DFT results

Calculations on a crystal of GaAs with beryllium doping of 10^17.23 per cm³, thermally annealed at 550 °C following 650 °C growth at anion share 0.57 under hydrogen at 10^−1 bar with VASP (PBEsol) (remark: in holes, at the solubility limit) yield a log10 of the doping limit per cm³ of 20.61.